First-principles data

Formula, Symmetry, Functional, Result
Ga3AlP2Sb2, #160, DFT (LDA), unit cell volume (hexagonal axes) 570.5 Å³; number of formula units Z 3; volume per atom 23.77 Å³
IrBi4TeI, #12, r2SCAN+D4, unit cell volume 959.8 Å³; number of atoms in the cell 28
Cd5S4Se, R3m, PET-OMAD-S (machine-learned potential), unit cell volume (hexagonal axes) 761.6 Å³; number of formula units Z 3
CaIn2Te4 (calcium indium telluride), #97, DFT-HSE06, unit cell volume (Z = 2) 479.7 Å³
LiH3S2, #12, HSE06+D3, unit cell volume (24 atoms) 394.4 Å³
RbLiH2Cl4, I222, DFT-PBEsol, unit cell volume 356.9 Å³; number of atoms in the cell 16
Mg2LaTaO6, C2/m, DFT-r2SCAN, unit cell volume 268.5 Å³; number of atoms in the cell 20
GeSiCSn, Pmm2, DFT-PBEsol, unit cell volume (Z = 1) 71.24 Å³
Na3CrB2O6, #14, PBE+U, unit cell volume 268.1 Å³; number of atoms in the cell 24
tetragonal double perovskite Sr2CdWO6, #87, DFT-r2SCAN, unit cell volume 272.8 Å³; number of atoms in the cell 20
Zn3Tl3Al2GaO12, Cm, MACE-MPA-0+D3(BJ) (machine-learned potential), unit cell volume (42 atoms) 512.9 Å³; volume per atom 12.21 Å³
stibivanite-2M (VSb2O5), -, r2SCAN+U, unit cell volume (Z = 4) 503.0 Å³